r2SCAN+rVV10 gives sodium manganese neptunium selenide (Na3MnNp2Se6) (C2/m) a theoretical least direct gap of 0.62 eV.